Cs2O2 (cesium oxide) (Immm, no. 71) | r2SCAN+rVV10 | volume of the unit cell (Z = 2) 203.4 Å³
UO2(OH)2·H2O (Ima2, no. 46) | r2SCAN+rVV10 | volume of the unit cell 409.6 Å³ | number of atoms in the cell 40